Computed values

triclinic Ag2ZnBr2I2 (P1) was studied in r2SCAN meta-GGA, where its unit cell volume equals 230.5 Å³ and its number of atoms in the cell equals 7. Within MACE-MPA-0 (machine-learned potential), orthorhombic GeSi5 (C222) is found to have a unit cell volume (24 atoms) of 500.7 Å³. Within r2SCAN+rVV10, trigonal PbMgIn4Te4I4 (P3m1) is found to have a unit cell volume of 514.8 Å³ and a number of atoms in the cell of 14. tetragonal YLuN2 (P4/mmm) was studied in DFT (PBE), where its conventional cell volume equals 56.81 Å³ and its number of formula units Z equals 1.